Computed values

Calculations on In$_8$PtO$_8$ (space group Fm-3m, No. 225) with r²SCAN + SOC (remark: The undoped crystal's own electrons and holes change the coefficient by 10 μV/K or more up to 10¹⁸ per cm³ at 900 K, and the second set's often at heavier doping and lower temperature too. Those values hang on the gap, and on giving electrons and holes the same relaxation time. r2SCAN usually makes a gap too narrow. HSE06 gives these bands a gap of 1.66 eV) yield a undoped Seebeck coefficient with scattering by density of states (900 K) of -496 μV/K.
Calculations on PrP (space group Fm-3m) with r²SCAN + SOC (remark: The undoped crystal's own electrons and holes change the coefficient by 10 μV/K or more up to 10²⁰ per cm³ at 300 K, up to 10²¹ at 600 K and up to 10²¹ at 900 K, and the second set's often at heavier doping and lower temperature too. Those values, of which some even have their sign reversed, hang on the overlap, and on giving electrons and holes the same relaxation time. r2SCAN can close a real gap. In the DFT code and without spin-orbit coupling, HSE06 gives these bands no gap) yield a undoped Seebeck coefficient with scattering by density of states (300 K) of -6 μV/K, a undoped Seebeck coefficient with scattering by density of states (600 K) of -13 μV/K and a undoped Seebeck coefficient with scattering by density of states (900 K) of -19 μV/K.
Calculations on tin thiohypodiphosphate (space group R-3, No. 148) with r²SCAN + SOC yield a undoped Seebeck coefficient with scattering by density of states (900 K) of -181 μV/K.
With HSE06 + SOC, we obtain for SnCdAg$_2$Te$_4$ (space group I-42m, No. 121) a undoped Seebeck coefficient with scattering by density of states (300 K) of -642 μV/K, a undoped Seebeck coefficient with scattering by density of states (600 K) of -322 μV/K and a undoped Seebeck coefficient with scattering by density of states (900 K) of -218 μV/K.
Calculations on triclinic ruthenium tetraphosphide with HSE06 + SOC yield a undoped Seebeck coefficient with scattering by density of states (900 K) of -359 μV/K.
Calculations on ordered CdTe$_{0.25}$Se$_{0.75}$ (space group R3m, No. 160) with HSE06 + SOC yield a undoped Seebeck coefficient with scattering by density of states (600 K) of -534 μV/K and a undoped Seebeck coefficient with scattering by density of states (900 K) of -368 μV/K.
Calculations on PdCaF$_4$ (space group I4/mcm, No. 140) with r²SCAN + SOC (remark: The undoped crystal's own electrons and holes change the coefficient by 10 μV/K or more up to 10¹⁹ per cm³ at 900 K, and the second set's often at heavier doping and lower temperature too. Those values, of which some even have their sign reversed, hang on the gap, and on giving electrons and holes the same relaxation time. r2SCAN usually makes a gap too narrow. HSE06 gives these bands a gap of 3.42 eV; The holes are so heavy that they may hop rather than move in bands, which the calculation assumes) yield a undoped Seebeck coefficient with scattering by density of states (900 K) of -828 μV/K.
Calculations on CaAs3 (space group P-1) with r²SCAN + SOC (remark: The undoped crystal's own electrons and holes change the coefficient by 10 μV/K or more up to 10¹⁹ per cm³ at 300 K, up to 10²⁰ at 600 K and up to 10²⁰ at 900 K, and the second set's often at heavier doping and lower temperature too. Those values, of which some even have their sign reversed, hang on the overlap, and on giving electrons and holes the same relaxation time. r2SCAN can close a real gap) yield a undoped Seebeck coefficient with scattering by density of states (300 K) of -46 μV/K, a undoped Seebeck coefficient with scattering by density of states (600 K) of -81 μV/K and a undoped Seebeck coefficient with scattering by density of states (900 K) of -76 μV/K.